Simulation summary

formula & symmetry & theory & width of the photon-energy range with indefinite permittivity [eV] & chroma C* & L* & a* value & yellowness (b*) & plasma energy (minimum over polarisation directions) [eV] \\
\hline
Li-Cd compound LiCd3 & Pm-3m, #221 & r²SCAN & 0.00 & 3 & 93 & 3 & -2 & 8.47 \\
NbV4B6 (niobium vanadium boride) & Cmmm, #65 & r²SCAN & 0.00 & 3 & 77 & 0.00 & 3 & 3.79 \\
Sc2NbRu3 & Cmmm & r²SCAN & 0.00 & 2 & 79 & 1 & 1 & 4.69 \\